DFT results

Compound & Space group & Theory & Result \\
\hline
NbTaS2Se2 & C2/m & r2SCAN+D3(BJ) & unit cell volume (12 atoms) 249.8 Å³; volume per atom 20.82 Å³ \\
K2NaP & F-43m & PBEsol & unit cell volume (Z = 4) 424.0 Å³ \\
Zr2NbB4 & Immm & PET-OMat-S (machine-learned potential) & unit cell volume (Z = 2) 162.9 Å³ \\
GeLi2MgTe4 & I-4 & r2SCAN+rVV10 & unit cell volume (16 atoms) 494.6 Å³ \\
Bi12O20Os & I23 & r²SCAN & unit cell volume 1074 Å³; number of atoms in the cell 66 \\
C2HfSi & R3m & PET-OMAD-S (machine-learned potential) & unit cell volume (hexagonal axes) 624.2 Å³; number of formula units Z 12 \\
layered perovskite La2Li2O10Ti3 & - & PET-OMat-S+D3(BJ) (machine-learned potential) & unit cell volume 387.4 Å³; number of atoms in the cell 34; volume per atom 11.39 Å³ \\
Al2GeMnO6 & R3 & r2SCAN+U & unit cell volume (hexagonal axes, 30 atoms) 279.6 Å³ \\